Calculated properties

When MgHgTe₂ [R3m] is calculated with r2SCAN+rVV10, the average phonon frequency of the Mg atoms is 226 cm-1, the average phonon frequency of the Hg atoms is 59 cm-1 and the average phonon frequency of the Te atoms is 101 cm-1.
We ran r2SCAN on LaAuCuGa₂ [P4/nmm] and found that its V/N is 19.4 Å3/atom.
When Ca(ClO₄)₂·4H₂O [P1̄] is calculated with HSE06, the calculated Eg (direct) is 7.72 eV and the calculated band gap with SOC is 7.69 eV.
When Sr4Bi2O [I4mm] is calculated with r2SCAN+rVV10 and r2SCAN, the centre wavenumber of the strongest Raman band is 98 cm-1, the area percentage of the strongest Raman peak is 26, the scattering efficiency of the most intense Raman band is 440 ×10⁻⁹ per cm per sr, the differential Raman cross section per unit volume summed over all lines is 1700 ×10⁻⁹ per cm per sr and the average high-frequency dielectric constant ε∞ is 8.10.
When a substitutional Cl impurity at the O site in scheelite-type barium tungsten oxide (at the defect's most favorable μ limit) is calculated with r2SCAN with HSE06 band edges, the ΔEf(q = 0) with the Fermi energy at the VBM is 2.17 eV and the ΔEf(q = -1) with the Fermi energy at the VBM is 7.50 eV.
When Sc₄AlN₂S [P6̄m2] is calculated with r2SCAN, the CIELAB lightness L* is 70, the color coordinate a* is -5, the b* is 3 and the CIELAB chroma is 5.
We ran r2SCAN on Ga₃Al₅N₇Sb [P3m1] and found that its N(E) within ~0.4 eV of EF is 0.067 states/eV per atom.
When a GaMoO₂(100) slab [P2/c] is calculated with r2SCAN, the H₂O adsorption energy (r2SCAN) is -0.18 eV, the NH₃ adsorption energy (r2SCAN) is -0.46 eV and the E_ads(H₂O) − E_ads(NH₃) (r2SCAN) is 0.275 eV.